Simulation summary

NbTaAl2 [Cmmm] | DFT (r2SCAN) | ΔE_f -0.31 eV/atom
BiV3O9 [C2221] | DFT (r2SCAN) | ΔE_f -2.27 eV/atom